Computed values

compound & symmetry & system & functional & maximum phonon energy [meV] \\
\hline
tetragonal MgPdPt4Sb & P4/mmm & - & PBEsol + spin-orbit coupling & 35 \\
tetragonal cadmium diarsenide (CdAs2) & I4122 & electron carriers & PBEsol on HSE06 bands + spin-orbit coupling & 32 \\
trigonal HfCu2P2 & P-3m1 & - & DFT (r2SCAN) & 48 \\
Nb2CS MAX phase & - & - & DFT (r2SCAN) & 80 \\
tetragonal Zr2N & I41/amd & - & DFT (r2SCAN) & 66 \\